Zr5Te4 (100)/PbSe (110) interface by r2SCAN+rVV10 => minimum atom–atom distance between film and substrate 2.70 Å
Nb5N6 (0001)/MgTe (10-10) interface by r2SCAN+rVV10 => minimum atom–atom distance between film and substrate 2.08 Å, interface dipole Δ -0.598 eV
Mo2N (001)/AgAlSe2 (101) interface by r2SCAN+rVV10 => minimum atom–atom distance between film and substrate 2.57 Å, interface dipole Δ -0.807 eV
AlB2-type YSi2 (10-11)/rhombohedral MoS2 (0001) interface by r2SCAN+rVV10 => minimum atom–atom distance between film and substrate 2.77 Å, interface dipole Δ -0.48 eV
P63/mmc Tb(10-10) on F-43m TiNiSn(100) by r2SCAN+rVV10 => minimum atom–atom distance between film and substrate 2.53 Å, interface dipole Δ -0.66 eV
ZrB12 (111)/RuP2 (010) interface by r2SCAN+rVV10 => minimum atom–atom distance between film and substrate 1.88 Å, interface dipole Δ 0.22 eV
Pd (110)/SrTiO3 (110) interface, lattice match 2 by r2SCAN+rVV10 => minimum atom–atom distance between film and substrate 1.98 Å, interface dipole Δ 0.342 eV
Os (10-11)/4H SiC (11-20) interface by r2SCAN+rVV10 => minimum atom–atom distance between film and substrate 2.07 Å, interface dipole Δ 0.0466 eV
1T'-MoTe2 (001)/Mg2Sn (111) interface by r2SCAN+rVV10 => minimum atom–atom distance between film and substrate 2.91 Å, interface dipole Δ 1.28 eV
Au (110)/CuAlTe2 (110) interface by r2SCAN+rVV10 => minimum atom–atom distance between film and substrate 2.58 Å, interface dipole Δ 0.19 eV
RuO2 (101)/MgB9N (10-11) interface by r2SCAN+rVV10 => minimum atom–atom distance between film and substrate 1.42 Å, interface dipole Δ 0.244 eV
Cmcm ScGe2(010) on P63mc GaN(11-20) by r2SCAN+rVV10 => minimum atom–atom distance between film and substrate 2.09 Å, interface dipole Δ -1.21 eV
Cu3TaS4 (100)/SrWO4 (001) interface by r2SCAN+rVV10 => minimum atom–atom distance between film and substrate 2.00 Å
Ru7B3 (0001)/Cd2GeAs4 (100) interface by r2SCAN+rVV10 => minimum atom–atom distance between film and substrate 2.38 Å, interface dipole Δ 0.08 eV
TaN (10-11) (P-62m)/CuBSe2 (101) interface by r2SCAN+rVV10 => minimum atom–atom distance between film and substrate 1.91 Å, interface dipole Δ -0.55 eV
R-3m PtCoO2(01-12) on R-3m NaScO2(0001) by r2SCAN+rVV10 => minimum atom–atom distance between film and substrate 2.36 Å, interface dipole Δ 2.95 eV
Fm-3m La(110) on Pnma Sr3SiO(100) by r2SCAN+rVV10 => minimum atom–atom distance between film and substrate 3.10 Å, interface dipole Δ 0.96 eV
TiAl3 (112)/AlP (110) interface by r2SCAN+rVV10 => minimum atom–atom distance between film and substrate 2.44 Å, interface dipole Δ -0.441 eV
trigonal SiO2 (01-11)/MgV2O6 (001) interface by r2SCAN+rVV10 => minimum atom–atom distance between film and substrate 1.62 Å
WC (10-10)/WN (10-10) interface by r2SCAN+rVV10 => minimum atom–atom distance between film and substrate 2.14 Å, Φ(WC) − Φ(WN) 0.428 eV